DFT results

LuHS [P-6m2]
functional: hybrid DFT (HSE06)
calculated smallest direct band-gap energy E_g,dir: 2.98 eV
bandgap calculated with spin–orbit coupling (SOC): 2.28 eV

RbOsTeO6 [P312]
functional: DFT (r2SCAN)
convex hull distance ΔE_hull: 16 meV atom⁻¹
cohesive energy (E_coh): 4.42 eV per atom
theoretical density: 5.51 g/cm3
heat of formation with spin-orbit effects included: -1.286 eV per atom

AlGaN (Al fraction 0.6875)–AlGaN (Al fraction 0.5625) heterointerface, coherently strained to (0001)-oriented GaN
functional: HSE06+SOC
E_c(Al0.5625Ga0.4375N) - E_c(Al0.6875Ga0.3125N): -0.171 eV
calculated band gap E_g of Al0.6875Ga0.3125N: 4.447 eV
calculated band gap E_g of Al0.5625Ga0.4375N: 4.217 eV

iron monoxide [I-4m2], u: 9.0, double counting: following, bands: pbesol, kelvin: 600, wavelength: 633
functional: PBEsol+DMFT at 600 K with U = 9 eV and no U on the anions, paramagnetic, at long wavelengths
long-wavelength refractive index from DMFT: 1.99
measured: FeO (wuestite, Fm-3m): refractive index 2.3 (at 589 nm)

ZrNb2Co [P21/m]
functional: DFT (r2SCAN)
average Bader charge of Zr: 1.15 e
average Bader charge of Nb: 0.18 e
average Bader charge of Co: -1.50 e

Rb2UF8 (rubidium uranium fluoride) [Imm2]
functional: DFT (r2SCAN)
m*_DOS (electrons): 32 m_0
effective conduction band density of states (300 K): 4.6e+21 cm^-3
energy separation to the next conduction band: 0.01 eV
m_h: 28 m_0
density of states effective mass of holes: 24 m_0
VB effective density of states at 300 K: 3e+21 cm^-3

Ce2Th3O9 (cerium thorium oxide) [I-4m2]
functional: r2SCAN+U
convex hull distance ΔE_hull: 45 meV atom⁻¹
theoretical density: 8.42 g/cm3

Pd7AgSe2 (palladium silver selenide) [I4/mmm]
functional: DFT (r2SCAN)
average Bader charge of Pd: 0.01 e
average Bader charge of Ag: 0.15 e
average Bader charge of Se: -0.12 e

thortveitite-type indium pyrosilicate
functional: r2SCAN for the defects, against the other code's G0W0 band edges
p-type pinning energy E_pin(p) − E_VBM(G₀W₀): 2.22 eV
n-type Fermi-level limit below the G₀W₀ conduction band edge: -0.52 eV

Sr2Ir2InSn3 intermetallic [Cm]
functional: DFT (r2SCAN)
stiffness coefficient c44: 67.1 GPa
stiffness coefficient c55: 35.5 GPa
stiffness coefficient c66: 30.8 GPa
stiffness coefficient c15: -0.5 GPa
stiffness coefficient c25: 1.4 GPa
stiffness coefficient c35: 0.1 GPa

melilite-type Pr2Be2GeO7
functional: DFT (r2SCAN)
remark: signs depend on the cell's orientation
clamped-ion electro-optic coefficient r63: -0.13 pm/V
clamped-ion electro-optic coefficient r41: -0.14 pm/V

MoRh2Zn [I4/mmm]
functional: DFT-PBEsol
direction-averaged ρλ: 12.51 10⁻¹⁶ Ω m²
in-plane ρλ product: 12.59 10⁻¹⁶ Ω m²
ρλ product along [001]: 12.34 10⁻¹⁶ Ω m²
ν (Hill average): 0.348
longitudinal acoustic velocity (polycrystalline average): 5.758 km s⁻¹
transverse elastic wave velocity in the polycrystal: 2.780 km s⁻¹

LaSc2S4 (lanthanum scandium sulfide) [Cmcm]
functional: DFT (r2SCAN)
stiffness coefficient c44: 37.4 GPa
stiffness coefficient c55: 51.0 GPa
stiffness coefficient c66: 65.6 GPa

Ba2Si5N8 [Pmn21], antisite N on the Si sublattice, under growth conditions most conducive to the defect, on the 2a site at (0, 0.95, 0.69)
functional: r2SCAN with HSE06 band edges
remark: further charges may be stable
formation energy at the VBM for charge state +1: 7.31 eV
formation energy at the VBM for charge state 0: 8.36 eV
formation energy at the VBM for charge state -1: 11.47 eV

LiGe3Te4 [Pm-3m]
functional: r2SCAN+rVV10
theoretical density: 6.07 g/cm3
E_hull (compound itself excluded from the hull): 78 meV atom⁻¹
cohesive energy (E_coh): 3.18 eV per atom
D(E_F): 0.71 per eV per atom

CuMgPtO4 (copper magnesium platinum oxide) [Imma]
functional: DFT (r2SCAN)
remark: has imaginary modes; may be too low, without LO-TO splitting
maximum phonon frequency: 631 cm⁻¹

RbLaMo2O8 (rubidium lanthanum molybdenum oxide) [P4/nnc]
functional: DFT (r2SCAN)
m*_DOS (electrons): 5.8 m_0
effective conduction band density of states (300 K): 3.5e+20 cm^-3
energy separation to the next conduction band: 0.00 eV
m_h: 2.8 m_0
density of states effective mass of holes: 5.8 m_0
VB effective density of states at 300 K: 3.5e+20 cm^-3

C14H18CoN12O8 [P-1]
functional: r2SCAN+rVV10
number of 3d electrons per cobalt atom in filled states: 7.2
Co 3d-band center vs. VBM (occupied states): -1.82 eV
number of 2p electrons per carbon atom in filled states: 2.3
C 2p-band center vs. VBM (occupied states): -6.52 eV
number of 2p electrons per oxygen atom in filled states: 4.9
O 2p-band center vs. VBM (occupied states): -4.68 eV

RbNaSiS3 [P-1]
functional: r2SCAN+rVV10
energy separation between the two highest valence bands: 0.01 eV

Y2RuPt [P4/mmm]
functional: DFT (r2SCAN)
total DOS at the Fermi energy calculated with SOC: 0.34 per eV per atom
E_coh with spin-orbit coupling: 5.66 eV per atom

amorphous Sn48Zn37Ge15 oxide
functional: r2SCAN+rVV10
remark: a learned potential made the glass
mass per unit volume: 6.09 g/cm3

Nb6MoRu intermetallic [Pm-3]
functional: DFT (r2SCAN)
imaginary part of the interband dielectric function at 0.5 eV: 135
imaginary part of the interband dielectric function at 0.75 eV: 92
imaginary part of the interband dielectric function at 1 eV: 62
imaginary part of the interband dielectric function at 1.25 eV: 48
imaginary part of the interband dielectric function at 1.5 eV: 43
imaginary part of the interband dielectric function at 2 eV: 41

Sc(TeO3)F [Pnna], at a temperature of 300 K
functional: DFT (r2SCAN)
κ_L: 2.4 W m-1 K-1
lattice thermal conductivity κ_pure of isotopically pure material: 2.4 W m-1 K-1
κ_ph with boundary scattering for 100 nm grains: 2.1 W m-1 K-1
lattice thermal diffusivity α_L: 1.1 mm²/s
heat capacity at constant volume (C_v): 2.21 MJ/(m³ K)
heat-capacity-weighted anharmonic linewidth (% of frequency): 2.9

Rb2PbF4 (rubidium lead fluoride) [Pbam]
functional: DFT (r2SCAN)
principal EFG component V_zz at the Rb site: -3.58 ×10²¹ V/m²
Rb-site field-gradient asymmetry parameter: 0.88
Rb quadrupolar coupling constant C_Q (absolute value): 11.5 MHz
highest nuclear quadrupole resonance frequency of rubidium: 6.47 MHz
principal EFG component V_zz at the Pb site: 16.6 ×10²¹ V/m²
Pb-site field-gradient asymmetry parameter: 0.61

ScHfB4 [P6/mmm]
functional: DFT (r2SCAN)
density of states at the Fermi level: 0.21 per eV per atom

silicon(IV) oxide [P1], Nb-for-Si substitution (site 2 of 4), substitution level 1/16
functional: DFT-PBEsol
remark: doubtful
largest local spin magnetic moment μ_spin: 0.435 μ_B

Mg5NiAu4 [P4/mmm]
functional: DFT (r2SCAN)
E_f: -0.49 eV per atom

Cs2LaCeSe4 (cesium lanthanum cerium selenide) [P-3m1]
functional: r2SCAN+rVV10
number of 5p electrons per cesium atom in filled states: 6.0
Cs 5p-band center vs. VBM (occupied states): -9.36 eV
number of 5d electrons per lanthanum atom in filled states: 1.7
number of 4f electrons per lanthanum atom in filled states: 0.2
La 4f-band center vs. VBM (occupied states): -2.04 eV
number of 5d electrons per cerium atom in filled states: 1.7

MgAg2SnS4 (magnesium silver tin sulfide) [P-42m]
functional: DFT (r2SCAN)
hole effective mass (harmonic mean over directions): 0.483 m_0

delafossite PdCoO2, Nb-for-Pd substitution, substitution level 1/7
functional: DFT (r2SCAN)
density of electronic states g(E) within roughly 0.4 eV on either side of the Fermi level: 0.240 states/eV per atom

NdNiSn [Pnma]
functional: DFT (r2SCAN)
free-carrier plasma energy without interband screening: 2.83 eV
minimum unscreened plasma energy over polarizations: 2.47 eV
lowest bulk plasmon energy: 13.92 eV
absorptance averaged over the solar spectrum in the opaque limit: 51 %
visible light transmittance of a 10 nm film: 32 %
energy width ΔE of the hyperbolic window: 0.00 eV

Ni4Cu2Si7 (nickel copper silicide) [C2/m]
functional: DFT (r2SCAN)
number of 3d electrons per nickel atom in filled states: 8.9
E_F-referenced center of mass of the occupied Ni 3d partial DOS: -3.40 eV
number of 3d electrons per copper atom in filled states: 9.7
E_F-referenced center of mass of the occupied Cu 3d partial DOS: -3.38 eV
number of 3p electrons per silicon atom in filled states: 2.9
E_F-referenced center of mass of the occupied Si 3p partial DOS: -4.67 eV